Calculated properties

| crystal | space group | method | remark | result |
|---|---|---|---|---|
| Pb2ZrO4 | I4/mmm | SevenNet-l3i5 (machine-learned potential) | - | unit cell volume (14 atoms) 228.2 Å³ |
| Ti5Tc4Co2 | Cmcm | r²SCAN | - | unit-cell volume (Z = 4) 623.9 Å³; volume per atom 14.18 Å³ |
| YbFe2O4 | R-3m | HSE06+D3 | D3 may have made this false | unit cell volume (hexagonal axes, Z = 3) 253.7 Å³ |
| Sc2GeTe4 | R-3m | r²SCAN | - | conventional cell volume (hexagonal axes) 631.1 Å³; number of formula units Z 3; volume per atom 30.05 Å³ |
| Cd3Se | P4/mmm | r²SCAN | - | volume of the unit cell 100.4 Å³; number of atoms in the cell 4; volume per atom 25.11 Å³ |
| PtPdSi2 | P21/m | PBE | - | volume of the unit cell (Z = 2) 121.8 Å³ |
| Hf6VN7 | R-3 | r²SCAN | - | unit cell volume (hexagonal axes, 42 atoms) 477.1 Å³; volume per atom 11.36 Å³ |
| Ca3AsPO8 | R3m | SevenNet-l3i5 (machine-learned potential) | - | volume of the unit cell (hexagonal axes) 487.2 Å³; number of formula units Z 3 |
| LaFeCoB2 | I-4m2 | r²SCAN+rVV10 | - | cell volume V 132.7 Å³; number of atoms in the cell 10; volume per atom 13.27 Å³ |
| Ta2V3Mo | R-3m | PBEsol | - | unit cell volume (hexagonal axes) 272.2 Å³; number of formula units Z 3; volume per atom 15.12 Å³ |
| Mg2Au4SeS7 | P1 | PBEsol | - | conventional cell volume 268.5 Å³; number of formula units Z 1 |
| PdAgSn4 | P4/mmm | r²SCAN | - | unit cell volume (Z = 1) 144.2 Å³; volume per atom 24.03 Å³ |
| Re3B | Cmcm | PBE | - | volume of the conventional unit cell (16 atoms) 200.3 Å³ |
| PdSiTe | Pca21 | r²SCAN | - | unit-cell volume (12 atoms) 242.7 Å³ |
| RuCuBi2O6 | R3 | LDA | not the ground state; doubtful | cell volume (hexagonal axes, Z = 3) 355.6 Å³ |
| KCaSb | P4/nmm | PBEsol | - | conventional cell volume 225.3 Å³; number of formula units Z 2; volume per atom 37.54 Å³ |
| UV2O8 (uranyl metavanadate) | C2/m | r²SCAN | - | cell volume V 566.3 Å³; number of atoms in the cell 44 |
| Hg4TeSe3 | P-43m | Stillinger-Weber (force field) | - | unit-cell volume 235.8 Å³; number of formula units Z 1 |
| 3R-copper aluminum oxide | - | PBE | - | volume of the unit cell (hexagonal axes) 123.0 Å³; number of formula units Z 3 |
| HfFe5 | F-43m | PET-OMat-S (machine-learned potential) | - | volume of the unit cell 309.8 Å³; number of atoms in the cell 24 |
| Fe2Be | Cmcm | PBEsol | - | volume of the unit cell (Z = 4) 116.8 Å³ |
| AlIn5N6 | R3 | PBEsol | - | cell volume V (hexagonal axes) 522.7 Å³; number of formula units Z 3 |
| Sc6InBi | P4/mmm | r²SCAN | - | conventional cell volume 188.9 Å³; number of formula units Z 1; volume per atom 23.61 Å³ |
| Ta4Ti2C3 | P31m | TM | - | unit-cell volume 120.8 Å³; number of atoms in the cell 9 |